crystal	space group	case	experiment	theory	remark	formation energy [eV per atom]
Cu3Ni3C2	R32	-	-	RPA@r2SCAN	doubtful: it includes the strain energy of another functional's geometry	0.35
RbLiPdF6	No. 149	-	-	WC	doubtful: it includes the strain energy of another functional's geometry	-2.12
Ti8Re	No. 139	-	-	r²SCAN	-	-0.04
CaTi2Ga4	No. 139	-	-	r²SCAN	-	-0.49
1T-platinum disulphide	-	-	formation enthalpy = -26.64 kcal/mol (298 K)	PBE	it relaxed far from the starting structure	-0.38
NbRuAl2	No. 123	-	-	r²SCAN	-	-0.57
K2CdSnS3Se	No. 8	-	-	PET-MAD-S 1.6 (machine-learned potential)	-	-1.00
α-manganese monoarsenide	No. 194	-	formation enthalpy = -57.3 kJ/mol, or -0.297 eV/atom (kaneite, single crystal, 298.15 K)	r²SCAN	-	-0.45
CaTi2In4	No. 139	-	-	PET-OMat-S (machine-learned potential)	-	-0.24
Sc2ZrO5	No. 2	non-spin-polarized	-	r²SCAN	-	-3.78
Ta3SeS8	No. 11	-	-	vdW-DF-cx	-	-0.88
Mg14ZnNiO16	No. 47	-	-	r2SCAN+U	-	-2.85
Sr4PbTe3Se2	No. 8	-	-	r2SCAN+SOC	doubtful: it includes the strain energy of another functional's geometry	-1.81
RbAlI4O12	No. 5	-	-	PBEsol	-	-0.97
Pd2AuAl	No. 123	-	-	LDA	-	-0.64
Cs2ThPbS4	No. 10	-	-	MACE-MPA-0+D3(BJ) (machine-learned potential)	-	-1.51
SnSSe	No. 24	-	-	r²SCAN	-	-0.40
TiWAs2	No. 26	-	-	HSE06	doubtful: it includes the strain energy of another functional's geometry	-0.56
Rb2CuVS4	No. 70	-	-	PBEsol	-	-1.04
Na2AsPS4	P1	-	-	PET-OMat-S (machine-learned potential)	-	-0.62
Ge3Si4C3	Cm	-	-	PET-MAD-S 1.6 (machine-learned potential)	-	0.24
TbRhSb	No. 62	-	-	r²SCAN	-	-1.13
AgCrTiS4	No. 8	-	-	r²SCAN	-	-1.05
Sc6AgTeSe	No. 189	-	-	r²SCAN	-	-0.73